Simulation summary

crystal & symmetry & case & theory & remark & formation energy E$_{f}$ [eV] \\
\hline
Ca3Al3Si2TaO14 & P321 & neutral O vacancy (next to 1 Al and 1 Si), 46-atom cell, from the pure elements & HSE06 & doubtful: it includes the strain energy of another functional's geometry & 5.99 \\
Ag$_{6}$SiO$_{4}$(SeO$_{4}$) & I4$_{1}$/amd & neutral Se vacancy, in the selenium-rich limit & r²SCAN & - & 5.32 \\